Calculated properties

Mg2CoZn2In (space group C2/m) by r2SCAN+rVV10 → unit cell volume 196.9 Å³, number of atoms in the cell 12
WMoS2Se2 (space group P3m1) by SevenNet-l3i5+D3(BJ) (machine-learned potential) → unit cell volume (6 atoms) 110.4 Å³